In₆P₂AsSb₃ (P3m1) was studied in DFT (PBEsol), where its unit cell volume equals 364.1 Å³ and its number of formula units Z equals 1.